Hf6Zn6O in Fd-3m; r2SCAN; real part ε1 of the complex permittivity for 633 nm light: 3.8; imaginary part of the relative permittivity at 633 nm: 23